K2InBiI6 (Fm-3m)
functional: AM05
cell volume: 1975 Å³
number of formula units Z: 4

AgSr2F7 (P-1)
functional: r2SCAN meta-GGA
cell volume (40 atoms): 575.2 Å³
volume per atom: 14.38 Å³

Ag40TiSi7O32 (Cm)
functional: r²SCANh
cell volume: 2272 Å³
number of atoms in the cell: 160

La3NaO4 (Pm-3m)
functional: r2SCAN meta-GGA
cell volume: 130.8 Å³
number of atoms in the cell: 8

Ga2Al2PAs3 (R3m)
functional: DFT-LDA
cell volume (hexagonal axes): 519.0 Å³
number of atoms in the cell: 24

BiZn(OH)Te2·5H2O (Cm)
functional: optB86b-vdW
cell volume: 571.2 Å³
number of formula units Z: 2
volume per atom: 13.60 Å³

TaHfBa2O6 (Fm-3m)
functional: r2SCAN meta-GGA
cell volume (40 atoms): 564.8 Å³

In2HgNa2I6 (P-1)
functional: r²SCAN+rVV10
cell volume (11 atoms): 494.9 Å³
volume per atom: 44.99 Å³

rock-salt YN (Fm-3m)
functional: DFT-LDA
cell volume: 112.0 Å³
number of formula units Z: 4
volume per atom: 14.00 Å³

Bi3ScO4Se2 (Amm2)
functional: SevenNet-0 (machine-learned potential)
cell volume: 364.1 Å³
number of formula units Z: 2
volume per atom: 18.21 Å³

S (P3221)
functional: HSE06+D3(BJ)
cell volume: 72.49 Å³
number of atoms in the cell: 3
volume per atom: 24.16 Å³

alpha-quartz GeO2 (P3221)
functional: DFT-LDA
cell volume: 116.2 Å³
number of formula units Z: 3
volume per atom: 12.91 Å³

CdPSeTe2 (C2/m)
functional: HSE06+D3
cell volume (Z = 4): 587.4 Å³

ordered MgTe0.25Se0.75 (R3m)
functional: r²SCAN+rVV10
cell volume (hexagonal axes, 24 atoms): 666.2 Å³
volume per atom: 27.76 Å³

1T-titanium(IV) telluride (P-3m1)
functional: PBEsol+D3(BJ)-ATM
cell volume (Z = 1): 71.18 Å³
volume per atom: 23.73 Å³

elpasolite InLiK2F6
functional: r2SCAN meta-GGA
cell volume (Z = 4): 553.2 Å³

ferrous aluminate (FeAl2O4) (Fd-3m)
functional: DFT (PBEsol)
cell volume (Z = 8): 537.6 Å³

LaTa3 (Fm-3m)
functional: r2SCAN meta-GGA
cell volume (Z = 4): 330.4 Å³
volume per atom: 20.65 Å³

TlAgO2 (R-3m)
functional: r2SCAN meta-GGA
cell volume (hexagonal axes, Z = 3): 195.3 Å³

Sc3In4Si2 (P-62m)
functional: HSE12s
cell volume: 190.3 Å³
number of formula units Z: 1

Ni3KGe2 (P6_3/mmc)
functional: r2SCAN meta-GGA
cell volume: 213.2 Å³
number of formula units Z: 2
volume per atom: 17.77 Å³

Pt4Si3Ge (Pm)
functional: r2SCAN meta-GGA
cell volume (8 atoms): 123.4 Å³
volume per atom: 15.43 Å³

L10 GaTi
functional: r2SCAN meta-GGA
cell volume (2 atoms): 30.89 Å³

ordered K1.25Na0.75O (P-42m)
functional: HSE06 hybrid DFT
cell volume (12 atoms): 225.5 Å³

Ca6P2NBr3 (C2/m)
functional: r²SCAN+rVV10
cell volume: 587.3 Å³
number of atoms in the cell: 24

FeCu2AsO6 (P1)
functional: r²SCAN+U
cell volume: 98.30 Å³
number of formula units Z: 1

LaNi2Si (R-3m)
functional: DFT (PBE)
cell volume (hexagonal axes, Z = 3): 211.7 Å³

O3-type sodium cobalt oxide
functional: vdW-DF2
cell volume (hexagonal axes): 122.4 Å³
number of formula units Z: 3

yttrium hexaboride (YB6) (Pm-3m)
functional: r2SCAN meta-GGA
cell volume: 68.39 Å³
number of formula units Z: 1

orthorhombic tridymite (SiO2) (C2221)
functional: BKS (force field)
cell volume (Z = 8): 355.6 Å³

Ga4LaCa (F-43m)
functional: HSE06 hybrid DFT
cell volume (24 atoms): 514.7 Å³

Co16Ti6SiAs6 (Fm-3m)
functional: DFT (PBE)
cell volume (Z = 4): 1422 Å³